Calculated properties

Q: What does HSE06+SOC give for electrons in Li2CaHfF8 in I-4 (remark: The electrons are so heavy that they may hop rather than move in bands, which the calculation assumes)?
A: The maximum PF/τ at 300 K is 2.7 ×10¹⁰ W/(m K² s), the maximum PF/τ at 600 K is 1.6 ×10¹⁰ W/(m K² s) and the maximum PF/τ at 900 K is 1.1 ×10¹⁰ W/(m K² s).

Task: estimate the HSE06+SOC result for holes in the valence band of monoclinic mercury cadmium sulfide Hg₂CdS₃ in Cc.
Answer: maximum PF/τ at 300 K 14 ×10¹⁰ W/(m K² s), maximum PF/τ at 600 K 39 ×10¹⁰ W/(m K² s) and maximum PF/τ at 900 K 64 ×10¹⁰ W/(m K² s)

Q: What does HSE06+SOC give for holes in BaAl2Si2O8 in P21/c (remark: The holes are so heavy that they may hop rather than move in bands, which the calculation assumes)?
A: The maximum PF/τ at 300 K is 2.1 ×10¹⁰ W/(m K² s), the maximum PF/τ at 600 K is 3.2 ×10¹⁰ W/(m K² s) and the maximum PF/τ at 900 K is 3.5 ×10¹⁰ W/(m K² s).

Q: What does r2SCAN+SOC give for negative charge carriers (e⁻) in monoclinic BaAg₂SnSe₂S₂ in C2 (remark: The undoped crystal's own electrons and holes change the coefficient by 10 μV/K or more up to 10¹⁸ per cm³ at 900 K, and the second set's often at heavier doping and lower temperature too. Those values hang on the gap, and on giving electrons and holes the same relaxation time. r2SCAN usually makes a gap too narrow. HSE06 gives these bands a gap of 1.10 eV)?
A: The maximum PF/τ at 300 K is 4.3 ×10¹⁰ W/(m K² s), the maximum PF/τ at 600 K is 9.0 ×10¹⁰ W/(m K² s) and the maximum PF/τ at 900 K is 12 ×10¹⁰ W/(m K² s).

Q: What does r2SCAN+SOC give for holes in the valence band of orthorhombic TiGeTe₄ in Cmc2₁ (remark: The undoped crystal's own electrons and holes change the coefficient by 10 μV/K or more up to 10¹⁸ per cm³ at 300 K, up to 10¹⁹ at 600 K and up to 10²⁰ at 900 K, and the second set's often at heavier doping and lower temperature too. Those values hang on the gap, and on giving electrons and holes the same relaxation time. r2SCAN usually makes a gap too narrow)?
A: The largest ratio of power factor to scattering time at 300 K with a thermopower of at least 100 μV/K in magnitude is 4.3 ×10¹⁰ W/(m K² s).

Task: estimate the HSE06+SOC result for holes in the valence band of beta-diindium trisulfide.
Answer: maximum PF/τ at 300 K 9.6 ×10¹⁰ W/(m K² s), maximum PF/τ at 600 K 12 ×10¹⁰ W/(m K² s) and maximum PF/τ at 900 K 13 ×10¹⁰ W/(m K² s)

Q: What does HSE06+SOC give for holes in the valence band of defect chalcopyrite cadmium selenogallate in I4̄?
A: The largest ratio of power factor to scattering time at 300 K with a thermopower of at least 100 μV/K in magnitude is 9.6 ×10¹⁰ W/(m K² s).

Task: estimate the HSE06+SOC result for holes in the valence band of α-Na₂PtO₃.
Answer: maximum PF/τ at 300 K 23 ×10¹⁰ W/(m K² s), maximum PF/τ at 600 K 34 ×10¹⁰ W/(m K² s) and maximum PF/τ at 900 K 33 ×10¹⁰ W/(m K² s)

Q: What does HSE06+SOC give for electrons in Na2HgPb in F-43m?
A: The maximum PF/τ at 300 K is 14 ×10¹⁰ W/(m K² s), the maximum PF/τ at 600 K is 49 ×10¹⁰ W/(m K² s) and the maximum PF/τ at 900 K is 94 ×10¹⁰ W/(m K² s).

Task: estimate the r2SCAN+SOC result for holes in CaZrN2 in R-3m (remark: The undoped crystal's own electrons and holes change the coefficient by 10 μV/K or more up to 10¹⁸ per cm³ at 900 K, and the second set's often at heavier doping and lower temperature too. Those values hang on the gap, and on giving electrons and holes the same relaxation time. r2SCAN usually makes a gap too narrow. HSE06 gives these bands a gap of 1.38 eV).
Answer: maximum PF/τ at 300 K 6.4 ×10¹⁰ W/(m K² s), maximum PF/τ at 600 K 20 ×10¹⁰ W/(m K² s) and maximum PF/τ at 900 K 48 ×10¹⁰ W/(m K² s)

Task: estimate the r2SCAN+SOC result for electrons in SnO in Pmn21.
Answer: largest ratio of power factor to scattering time at 300 K with a thermopower of at least 100 μV/K in magnitude 3.7 ×10¹⁰ W/(m K² s) and largest ratio of power factor to scattering time at 600 K with a thermopower of at least 100 μV/K in magnitude 26 ×10¹⁰ W/(m K² s)

Q: What does r2SCAN+SOC give for negative charge carriers (e⁻) in trigonal CdSb₂O₆ in P3̄1m?
A: The maximum PF/τ at 300 K is 2.1 ×10¹⁰ W/(m K² s), the maximum PF/τ at 600 K is 5.9 ×10¹⁰ W/(m K² s) and the maximum PF/τ at 900 K is 11 ×10¹⁰ W/(m K² s).

Task: estimate the HSE06+SOC result for negative charge carriers (e⁻) in orthorhombic IrAsSe in Pca2₁.
Answer: maximum PF/τ at 300 K 5.7 ×10¹⁰ W/(m K² s), maximum PF/τ at 600 K 20 ×10¹⁰ W/(m K² s) and maximum PF/τ at 900 K 39 ×10¹⁰ W/(m K² s)

Task: estimate the HSE06+SOC result for holes in the valence band of monoclinic ordered CuAlTe₁.₅Se₀.₅ in C2.
Answer: largest ratio of power factor to scattering time at 300 K with a thermopower of at least 100 μV/K in magnitude 6.0 ×10¹⁰ W/(m K² s) and largest ratio of power factor to scattering time at 600 K with a thermopower of at least 100 μV/K in magnitude 22 ×10¹⁰ W/(m K² s)

Q: What does r2SCAN+SOC give for negative charge carriers (e⁻) in monoclinic ordered ZnSnAs₁.₅P₀.₅ in C2 (remark: The undoped crystal's own electrons and holes change the coefficient by 10 μV/K or more up to 10¹⁸ per cm³ at 900 K, and the second set's often at heavier doping and lower temperature too. Those values hang on the gap, and on giving electrons and holes the same relaxation time. r2SCAN usually makes a gap too narrow. HSE06 gives these bands a gap of 0.95 eV)?
A: The maximum PF/τ at 300 K is 8.7 ×10¹⁰ W/(m K² s), the maximum PF/τ at 600 K is 30 ×10¹⁰ W/(m K² s) and the maximum PF/τ at 900 K is 58 ×10¹⁰ W/(m K² s).

Q: What does HSE06+SOC give for negative charge carriers (e⁻) in monoclinic strontium calcium selenide Sr₅CaSe₆ in C2/m?
A: The maximum PF/τ at 300 K is 10 ×10¹⁰ W/(m K² s), the maximum PF/τ at 600 K is 27 ×10¹⁰ W/(m K² s) and the maximum PF/τ at 900 K is 47 ×10¹⁰ W/(m K² s).

Task: estimate the r2SCAN+SOC result for holes in the valence band of cubic barium difluoride in Fm3̄m (remark: The holes are so heavy that they may hop rather than move in bands, which the calculation assumes).
Answer: maximum PF/τ at 300 K 33 ×10¹⁰ W/(m K² s), maximum PF/τ at 600 K 31 ×10¹⁰ W/(m K² s) and maximum PF/τ at 900 K 30 ×10¹⁰ W/(m K² s)

Task: estimate the r2SCAN+SOC result for negative charge carriers (e⁻) in yttrium zirconate pyrochlore.
Answer: maximum PF/τ at 300 K 3.5 ×10¹⁰ W/(m K² s), maximum PF/τ at 600 K 9.0 ×10¹⁰ W/(m K² s) and maximum PF/τ at 900 K 15 ×10¹⁰ W/(m K² s)

Task: estimate the HSE06+SOC result for negative charge carriers (e⁻) in monoclinic palladous bromide in C2/c.
Answer: maximum PF/τ at 300 K 10 ×10¹⁰ W/(m K² s), maximum PF/τ at 600 K 34 ×10¹⁰ W/(m K² s) and maximum PF/τ at 900 K 54 ×10¹⁰ W/(m K² s)

Q: What does HSE06+SOC give for holes in the valence band of cubic thallium scandium fluoride Tl₃ScF₆ in Fm3̄m?
A: The maximum PF/τ at 300 K is 20 ×10¹⁰ W/(m K² s), the maximum PF/τ at 600 K is 31 ×10¹⁰ W/(m K² s) and the maximum PF/τ at 900 K is 32 ×10¹⁰ W/(m K² s).

Q: What does r2SCAN+SOC give for electrons in Ba3Cd2Sb4 in C2/m (remark: The undoped crystal's own electrons and holes change the coefficient by 10 μV/K or more up to 10²⁰ per cm³ at 300 K, up to 10²⁰ at 600 K and up to 10²⁰ at 900 K, and the second set's often at heavier doping and lower temperature too. Those values hang on the overlap, and on giving electrons and holes the same relaxation time. r2SCAN can close a real gap. HSE06 gives these bands no gap)?
A: The maximum PF/τ at 300 K is 2.3 ×10¹⁰ W/(m K² s), the maximum PF/τ at 600 K is 4.7 ×10¹⁰ W/(m K² s) and the maximum PF/τ at 900 K is 7.1 ×10¹⁰ W/(m K² s).

Q: What does HSE06+SOC give for electrons in AgHg2InTe4 in I-42m?
A: The maximum PF/τ at 300 K is 0.62 ×10¹⁰ W/(m K² s), the maximum PF/τ at 600 K is 1.9 ×10¹⁰ W/(m K² s) and the maximum PF/τ at 900 K is 4.0 ×10¹⁰ W/(m K² s).

Q: What does r2SCAN+SOC give for negative charge carriers (e⁻) in monoclinic KTiPSe₅ in C2/m (remark: The undoped crystal's own electrons and holes change the coefficient by 10 μV/K or more up to 10¹⁹ per cm³ at 900 K, and the second set's often at heavier doping and lower temperature too. Those values hang on the gap, and on giving electrons and holes the same relaxation time. r2SCAN usually makes a gap too narrow. HSE06 gives these bands a gap of 1.63 eV)?
A: The maximum PF/τ at 300 K is 9.2 ×10¹⁰ W/(m K² s), the maximum PF/τ at 600 K is 11 ×10¹⁰ W/(m K² s) and the maximum PF/τ at 900 K is 11 ×10¹⁰ W/(m K² s).

Q: What does r2SCAN+SOC give for holes in the valence band of tetragonal ordered CuIn₀.₅Ga₀.₅Te₂ in I4̄2m (remark: The undoped crystal's own electrons and holes change the coefficient by 10 μV/K or more up to 10¹⁸ per cm³ at 300 K, up to 10¹⁹ at 600 K and up to 10²⁰ at 900 K, and the second set's often at heavier doping and lower temperature too. Those values, of which some even have their sign reversed, hang on the gap, and on giving electrons and holes the same relaxation time. r2SCAN usually makes a gap too narrow. HSE06 gives these bands a gap of 0.62 eV)?
A: The maximum PF/τ at 300 K is 4.8 ×10¹⁰ W/(m K² s), the maximum PF/τ at 600 K is 18 ×10¹⁰ W/(m K² s) and the maximum PF/τ at 900 K is 39 ×10¹⁰ W/(m K² s).

Q: What does HSE06+SOC give for holes in Cs2GeCl6 in Fm-3m?
A: The maximum PF/τ at 300 K is 23 ×10¹⁰ W/(m K² s), the maximum PF/τ at 600 K is 32 ×10¹⁰ W/(m K² s) and the maximum PF/τ at 900 K is 34 ×10¹⁰ W/(m K² s).

Q: What does r2SCAN+SOC give for holes in the valence band of orthorhombic BaLaAuTeSe₂ in Cmcm?
A: The maximum PF/τ at 300 K is 6.3 ×10¹⁰ W/(m K² s), the maximum PF/τ at 600 K is 13 ×10¹⁰ W/(m K² s) and the maximum PF/τ at 900 K is 20 ×10¹⁰ W/(m K² s).

Task: estimate the r2SCAN+SOC result for holes in wolframite-type MgMoO4 in P2/c.
Answer: maximum PF/τ at 300 K 23 ×10¹⁰ W/(m K² s), maximum PF/τ at 600 K 38 ×10¹⁰ W/(m K² s) and maximum PF/τ at 900 K 40 ×10¹⁰ W/(m K² s)

Q: What does HSE06+SOC give for holes in the valence band of triclinic cadmium diphosphate in P1̄?
A: The maximum PF/τ at 300 K is 9.4 ×10¹⁰ W/(m K² s), the maximum PF/τ at 600 K is 20 ×10¹⁰ W/(m K² s) and the maximum PF/τ at 900 K is 23 ×10¹⁰ W/(m K² s).

Q: What does r2SCAN+SOC give for holes in the valence band of dreyerite (bismuth vanadium tetraoxide)?
A: The maximum PF/τ at 300 K is 11 ×10¹⁰ W/(m K² s), the maximum PF/τ at 600 K is 30 ×10¹⁰ W/(m K² s) and the maximum PF/τ at 900 K is 43 ×10¹⁰ W/(m K² s).

Q: What does r2SCAN+SOC give for holes in BaGa2O4 in Cc (remark: The holes are so heavy that they may hop rather than move in bands, which the calculation assumes)?
A: The maximum PF/τ at 300 K is 9.2 ×10¹⁰ W/(m K² s), the maximum PF/τ at 600 K is 10 ×10¹⁰ W/(m K² s) and the maximum PF/τ at 900 K is 10 ×10¹⁰ W/(m K² s).

Q: What does HSE06+SOC give for holes in the valence band of 1T-zirconium(IV) telluride?
A: The maximum PF/τ at 300 K is 1.2 ×10¹⁰ W/(m K² s), the maximum PF/τ at 600 K is 3.8 ×10¹⁰ W/(m K² s) and the maximum PF/τ at 900 K is 5.4 ×10¹⁰ W/(m K² s).

Q: What does r2SCAN+SOC give for holes in the valence band of CaTi2O4-type magnesium aluminium oxide?
A: The maximum PF/τ at 300 K is 18 ×10¹⁰ W/(m K² s), the maximum PF/τ at 600 K is 39 ×10¹⁰ W/(m K² s) and the maximum PF/τ at 900 K is 52 ×10¹⁰ W/(m K² s).